GGA-PBEsol gives the Mo-Rh-Ni compound Mo₂RhNi (P4/mmm) (remark: without LO-TO splitting) a highest phonon wavenumber at q = 0 (without LO–TO splitting) of 226 cm-1.